Simulation summary

CsRb3Tl2In2Te4 (Pm) by r2SCAN meta-GGA => conventional cell volume 517.4 Å³, number of formula units Z 1, volume per atom 43.12 Å³
La2AuZn4Si3 (P-4m2, #115) by r2SCAN meta-GGA => cell volume V 189.8 Å³, number of formula units Z 1
Ag2CuTaTe4 (P-42m, #111) by HSE06 hybrid DFT => unit cell volume 253.9 Å³, number of atoms in the cell 8, volume per atom 31.74 Å³
La2PbI2 (R-3m, #166) by r2SCAN+D3(BJ) => unit cell volume (hexagonal axes, 15 atoms) 609.2 Å³